{"formula": "tetragonal nickel monoaluminide (NiAl)", "sg": "P4/nmm, #129", "xc": "DFT (PBEsol)", "unit-cell volume [Å³]": 49.21, "number of atoms in the cell": 4, "volume per atom [Å³]": 12.30}
{"formula": "Ruddlesden-Popper Sr2ZrO4", "sg": "I4/mmm", "xc": "PET-OMAD-S (machine-learned potential)", "unit cell volume (14 atoms) [Å³]": 212.8}